Measured properties

Q: What Sommerfeld coefficient has been measured for Ni?
A: 7.04 mJ/(mol K²).

Task: give the experimental result for NbN0.908 (prepared by powder nitridation).
Answer: Sommerfeld coefficient 2.63 mJ/(mol K²)

Task: give the experimental result for YbAgCu4 (F-43m, AuBe5 type).
Answer: Sommerfeld coefficient 244.8 mJ/(mol K²)

Task: give the experimental result for CaFe2As2.
Answer: Sommerfeld coefficient 5.4 mJ/(mol K²)

Q: What Sommerfeld coefficient has been measured for Ir?
A: 3.14 mJ/(mol K²).

Q: What Sommerfeld coefficient has been measured for Fe (α (bcc), 1 to 4 K)?
A: 5.02 mJ/(mol K²).

Task: give the experimental result for Yb.
Answer: Sommerfeld coefficient 2.9 mJ/(mol K²)

Task: give the experimental result for ZrZn2 (amorphous, as-sputtered, pressed pellet, non-magnetic).
Answer: Sommerfeld coefficient 6.99 mJ/(mol K²)

Task: give the experimental result for Mg.
Answer: Sommerfeld coefficient 1.37 mJ/(mol K²)

Task: give the experimental result for MgB2 (normal state, from fields up to 16 T).
Answer: Sommerfeld coefficient 2.7 mJ/(mol K²)

Task: give the experimental result for Sn.
Answer: Sommerfeld coefficient 1.78 mJ/(mol K²)

Q: What Sommerfeld coefficient has been measured for La (P63/mmc, α, A3')?
A: 9.8 mJ/(mol K²).

Task: give the experimental result for Rb.
Answer: Sommerfeld coefficient 2.52 mJ/(mol K²)

Task: give the experimental result for UCu5.5Al6.5 (I4/mmm, ThMn12 type, approximate, heavy fermion state).
Answer: Sommerfeld coefficient 400 mJ/(mol K²)

Q: What Sommerfeld coefficient has been measured for SrPt4Ge12 (Im-3, filled skutterudite)?
A: 41 mJ/(mol K²).

Q: What Sommerfeld coefficient has been measured for Zn (hexagonal)?
A: 0.59 mJ/(mol K²).